Computed values

Ga4BiSb3 (I-42m) | DFT-PBE | cell volume V: 493.3 Å³ | number of atoms in the cell: 16
TiPBr (P-6m2) | vdW-DF2 | cell volume V: 153.7 Å³ | number of formula units Z: 2 | volume per atom: 25.62 Å³
AlTa4Te4 (Pbam) | r2SCAN+rVV10 | cell volume V: 946.1 Å³ | number of formula units Z: 4
Ca2Zr3O8 (C2/m) | DFT-r2SCAN | cell volume V: 372.1 Å³ | number of atoms in the cell: 26